Calculated properties

Q: What does r²SCAN give for Nb3Cr2In (P63/mmc)?
A: The net moment is 0.00 μB per atom.

Q: What does r²SCAN give for BiGaO4 (Cmmm)?
A: The permittivity at 633 nm (ε1) is 6.2 and the permittivity at 633 nm (ε2) is 1.9.